{"formula": "Hf₂Ni₉As", "sg": "P4/mmm, #123", "xc": "r2SCAN", "cell volume [Å³]": 145.4, "number of formula units Z": 1}
{"formula": "VMnCo4Si2", "sg": "R-3m", "xc": "r2SCAN", "volume of the unit cell (hexagonal axes) [Å³]": 265.7, "number of atoms in the cell": 24}
{"formula": "MgLaAgP₂", "sg": "Cm, #8", "xc": "PET-OMAD-S (machine-learned potential)", "volume of the unit cell [Å³]": 212.9, "number of atoms in the cell": 10}
{"formula": "CuPd₂In", "sg": "Fm3̄m, #225", "xc": "HSE06", "conventional cell volume (16 atoms) [Å³]": 247.3}
{"formula": "GaBr₃", "sg": "P2₁/c, #14", "xc": "BLYP", "remark": "it relaxed far from the starting structure", "unit cell volume (16 atoms) [Å³]": 2751, "volume per atom [Å³]": 171.9}
{"formula": "In5GaAs2Sb4", "sg": "C2", "xc": "r²SCAN+D3(BJ)-ATM+SOC", "cell volume V (Z = 2) [Å³]": 752.2}
{"formula": "UCmO₄", "sg": "R3̄m, #166", "xc": "r²SCAN+U", "conventional cell volume (hexagonal axes, 18 atoms) [Å³]": 242.8}
{"formula": "MoAgNi₂", "sg": "I4/mmm, #139", "xc": "rev-vdW-DF2", "unit-cell volume (8 atoms) [Å³]": 106.2}
{"formula": "Ba₃YTe₄", "sg": "Cmmm, #65", "xc": "r²SCAN+rVV10", "volume of the conventional unit cell [Å³]": 618.2, "number of atoms in the cell": 16, "volume per atom [Å³]": 38.64}
{"formula": "Sc₂Te₃", "sg": "R3̄c, #167", "xc": "HSE06", "unit cell volume (hexagonal axes) [Å³]": 911.2, "number of formula units Z": 6, "volume per atom [Å³]": 30.37}
{"formula": "C15 ZrMo₂", "sg": "Fd3̄m, #227", "xc": "PET-OMAD-S (machine-learned potential)", "conventional cell volume [Å³]": 427.0, "number of atoms in the cell": 24}
{"formula": "Fe3CrO6", "sg": "R-3", "xc": "HSE06", "conventional cell volume (hexagonal axes, Z = 6) [Å³]": 596.4}
{"formula": "LiInRuH6", "sg": "P312", "xc": "r2SCAN", "unit cell volume (9 atoms) [Å³]": 88.96}
{"formula": "LiSrBiSe₃", "sg": "Imm2, #44", "xc": "r²SCAN+rVV10", "unit cell volume [Å³]": 318.4, "number of atoms in the cell": 12, "volume per atom [Å³]": 26.53}
{"formula": "Pb₂BiTaO₆", "sg": "P4/mmm, #123", "xc": "SevenNet-0 (machine-learned potential)", "cell volume V [Å³]": 156.9, "number of atoms in the cell": 10, "volume per atom [Å³]": 15.69}
{"formula": "Pd₃In₇", "sg": "Im3̄m, #229", "xc": "PBE", "volume of the conventional unit cell [Å³]": 888.0, "number of formula units Z": 4}
{"formula": "ordered Ta₀.₇₅Nb₀.₂₅Pt", "sg": "Fmm2, #42", "xc": "r2SCAN", "unit cell volume (32 atoms) [Å³]": 518.2, "volume per atom [Å³]": 16.19}
{"formula": "BeSe", "sg": "P6₃mc, #186", "xc": "r²SCAN+rVV10", "cell volume (Z = 4) [Å³]": 136.5}
{"formula": "ZrGeTe", "sg": "P4/nmm, #129", "xc": "PBEsol", "cell volume V (6 atoms) [Å³]": 126.3}
{"formula": "Ga6InP6Sb", "sg": "R3m", "xc": "r2SCAN", "unit cell volume (hexagonal axes, 42 atoms) [Å³]": 930.9, "volume per atom [Å³]": 22.16}
{"formula": "Sn4Ge9Si3", "sg": "P3m1", "xc": "PW91", "unit cell volume [Å³]": 420.9, "number of formula units Z": 1}
{"formula": "ZrTaB₄", "sg": "Immm, #71", "xc": "PBEsol", "unit-cell volume [Å³]": 113.9, "number of atoms in the cell": 12, "volume per atom [Å³]": 9.496}
{"formula": "Zr5OsSn2", "sg": "I4/mcm", "xc": "r²SCAN+rVV10", "unit cell volume (Z = 4) [Å³]": 698.2}
{"formula": "WRu₂Be", "sg": "Fm3̄m, #225", "xc": "r2SCAN", "unit-cell volume (16 atoms) [Å³]": 210.1}